When Zr4ZnGeC2 in P-6m2 is calculated with r2SCAN, the formation energy relative to the convex hull is 123 meV atom⁻¹, the cohesive energy (E_coh) is 6.16 eV/atom, the D(E_F) is 0.50 per eV per atom, the unrenormalised electronic heat capacity coefficient is 9.44 mJ/(mol K²) and the crystallographic density D_x is 6.50 g/cm3.

When BaLaPd2P2 in P-3m1 is calculated with r2SCAN, the formation energy relative to the convex hull is 0.0 meV atom⁻¹, the cohesive energy (E_coh) is 4.78 eV/atom, the D(E_F) is 0.24 per eV per atom, the unrenormalised electronic heat capacity coefficient is 3.42 mJ/(mol K²) and the crystallographic density D_x is 6.70 g/cm3.

We ran r2SCAN on Y4HfIr5 in P4/mmm and found that its formation energy relative to the convex hull is 3 meV atom⁻¹, its cohesive energy (E_coh) is 6.74 eV/atom, its D(E_F) is 0.36 per eV per atom, its unrenormalised electronic heat capacity coefficient is 8.4 mJ/(mol K²), its crystallographic density D_x is 12.78 g/cm3 and its formation energy with SOC is -0.878 eV/atom.

When VW2Se4S2 in P3m1 is calculated with r²SCAN+rVV10, the formation energy relative to the convex hull is 52 meV atom⁻¹, the cohesive energy (E_coh) is 5.04 eV/atom, the D(E_F) is 0.11 per eV per atom, the unrenormalised electronic heat capacity coefficient is 2.34 mJ/(mol K²), the crystallographic density D_x is 7.27 g/cm3 and the formation energy with SOC is -0.728 eV/atom.

When SrCu3As2 in C2/m is calculated with r2SCAN, the formation energy relative to the convex hull is 5 meV atom⁻¹, the cohesive energy (E_coh) is 3.71 eV/atom, the D(E_F) is 0.28 per eV per atom, the unrenormalised electronic heat capacity coefficient is 3.90 mJ/(mol K²) and the crystallographic density D_x is 6.62 g/cm3.

We ran r2SCAN on MnCo3 in Pm-3m and found that its formation energy relative to the convex hull is 141 meV atom⁻¹, its cohesive energy (E_coh) is 4.32 eV/atom, its D(E_F) is 0.82 per eV per atom, its unrenormalised electronic heat capacity coefficient is 7.72 mJ/(mol K²) and its crystallographic density D_x is 8.21 g/cm3.

We ran r2SCAN on HfMnIn5 in P4/mmm and found that its formation energy relative to the convex hull is 73 meV atom⁻¹, its cohesive energy (E_coh) is 3.16 eV/atom, its D(E_F) is 0.35 per eV per atom, its unrenormalised electronic heat capacity coefficient is 5.74 mJ/(mol K²), its crystallographic density D_x is 8.64 g/cm3 and its formation energy with SOC is -0.079 eV/atom.

We ran r2SCAN on ScW2Mo3 in P4/mmm and found that its formation energy relative to the convex hull is 81 meV atom⁻¹, its cohesive energy (E_coh) is 6.07 eV/atom, its D(E_F) is 0.72 per eV per atom, its unrenormalised electronic heat capacity coefficient is 10.20 mJ/(mol K²), its crystallographic density D_x is 11.74 g/cm3 and its formation energy with SOC is 0.084 eV/atom.

We ran r²SCAN+U on La2CuIrO6 in P21/m and found that its formation energy relative to the convex hull is 18 meV atom⁻¹, its D(E_F) is 0.15 per eV per atom, its unrenormalised electronic heat capacity coefficient is 3.5 mJ/(mol K²), its crystallographic density D_x is 8.35 g/cm3 and its formation energy with SOC is -2.400 eV/atom.

We ran r2SCAN on Ag3AmS3 in R-3 and found that its formation energy relative to the convex hull is 23 meV atom⁻¹, its cohesive energy (E_coh) is 3.60 eV/atom, its D(E_F) is 0.45 per eV per atom, its unrenormalised electronic heat capacity coefficient is 7.42 mJ/(mol K²), its crystallographic density D_x is 7.14 g/cm3 and its formation energy with SOC is -0.792 eV/atom.

When Y8GeAs3Te3 in R-3m is calculated with r²SCAN+rVV10, the formation energy relative to the convex hull is 69 meV atom⁻¹, the cohesive energy (E_coh) is 5.23 eV/atom, the D(E_F) is 0.41 per eV per atom, the unrenormalised electronic heat capacity coefficient is 14.4 mJ/(mol K²), the crystallographic density D_x is 5.52 g/cm3 and the formation energy with SOC is -1.526 eV/atom.

We ran r2SCAN on CoRhZnGe in F-43m and found that its formation energy relative to the convex hull is 74 meV atom⁻¹, its cohesive energy (E_coh) is 4.14 eV/atom, its D(E_F) is 0.27 per eV per atom, its unrenormalised electronic heat capacity coefficient is 2.60 mJ/(mol K²) and its crystallographic density D_x is 9.80 g/cm3.

We ran r2SCAN on Mg2Cu3Ge2 in C2/m and found that its formation energy relative to the convex hull is 101 meV atom⁻¹, its cohesive energy (E_coh) is 3.35 eV/atom, its D(E_F) is 0.29 per eV per atom, its unrenormalised electronic heat capacity coefficient is 4.83 mJ/(mol K²) and its crystallographic density D_x is 5.88 g/cm3.

We ran r2SCAN on Y4CoBi in C2/c and found that its formation energy relative to the convex hull is 67 meV atom⁻¹, its cohesive energy (E_coh) is 4.29 eV/atom, its D(E_F) is 0.41 per eV per atom, its unrenormalised electronic heat capacity coefficient is 5.82 mJ/(mol K²), its crystallographic density D_x is 6.17 g/cm3 and its formation energy with SOC is -0.365 eV/atom.

When ScPdAgAl in F-43m is calculated with r2SCAN, the formation energy relative to the convex hull is 49 meV atom⁻¹, the cohesive energy (E_coh) is 4.27 eV/atom, the D(E_F) is 0.50 per eV per atom, the unrenormalised electronic heat capacity coefficient is 4.68 mJ/(mol K²) and the crystallographic density D_x is 7.09 g/cm3.

We ran r2SCAN on LaPd6Cu6 in Immm and found that its formation energy relative to the convex hull is 0.0 meV atom⁻¹, its cohesive energy (E_coh) is 4.33 eV/atom, its D(E_F) is 0.30 per eV per atom, its unrenormalised electronic heat capacity coefficient is 9.1 mJ/(mol K²) and its crystallographic density D_x is 10.14 g/cm3.